Calculated properties

rhombohedral Sc<sub>2</sub>SbTe (No. 166) was studied in HSE06, where its DOS near E<sub>F</sub> (about ±0.2 eV) equals 0.417 states/eV per atom, its mean Fermi velocity ⟨v<sub>F</sub>⟩ equals 5.891 10⁵ m/s, its Voigt–Reuss–Hill shear modulus equals 40.69 GPa, its Young's modulus (Voigt–Reuss–Hill average) equals 102.0 GPa, its elastic constant C<sub>11</sub> equals 121.4 GPa and its elastic constant C<sub>12</sub> equals 37.97 GPa.